Simulation summary

Fe5Ga3Si2 (space group Cmcm) by DFT-r2SCAN => log moment slope with log volume 0.99, hydrostatic bulk modulus 130 GPa
V2Co9Al (space group P4/mmm) by DFT-r2SCAN => log moment slope with log volume 1.73, hydrostatic bulk modulus 194 GPa
YCu2F6 (space group C2/m) by DFT-r2SCAN => log moment slope with log volume 0.06, hydrostatic bulk modulus 59.9 GPa
ThFe2Al10 (space group Cmcm) by DFT-r2SCAN => log moment slope with log volume 12.2, hydrostatic bulk modulus 100 GPa
Ni3Cu4Zn (space group C2/m) by DFT-r2SCAN => log moment slope with log volume 7.62, hydrostatic bulk modulus 178 GPa
EuIrIn4 (space group Cmcm) by DFT-r2SCAN => log moment slope with log volume 0.03, hydrostatic bulk modulus 68.2 GPa
Co2TaTe2 (space group Pnma) by r2SCAN+rVV10 => log moment slope with log volume 0.71, hydrostatic bulk modulus 40.5 GPa
ZrCrAs2 (space group P-3m1) by DFT-r2SCAN => log moment slope with log volume 0.79, hydrostatic bulk modulus 106 GPa
Sc6CoIn2 (space group P-62m) by DFT-r2SCAN => log moment slope with log volume 0.33, hydrostatic bulk modulus 71.7 GPa
LaYMn2Si2 (space group P4mm) by DFT-r2SCAN => log moment slope with log volume 0.53, hydrostatic bulk modulus 73.1 GPa
MgMnV2O6 (space group Cm) by r2SCAN+U => log moment slope with log volume 0.21, hydrostatic bulk modulus 125 GPa
Sr8Ir2In (space group C2/m) by DFT-r2SCAN => log moment slope with log volume -0.07, hydrostatic bulk modulus 25.7 GPa